Simulation summary

| compound | space group | theory | result |
|---|---|---|---|
| InPd4Sb3 | Imm2 | DFT (r2SCAN) | volume of the unit cell (16 atoms) 325.8 Å³ |
| tetragonal CrB | I41/amd | PET-MAD-S 1.6 (machine-learned potential) | unit-cell volume (Z = 8) 131.0 Å³ |
| MgS2 | R-3m | MACE-MPA-0+D3(BJ) (machine-learned potential) | unit cell volume (hexagonal axes) 178.3 Å³; number of formula units Z 3 |
| LaZnIn | C2/m | BEEF-vdW | conventional cell volume (Z = 4) 315.2 Å³ |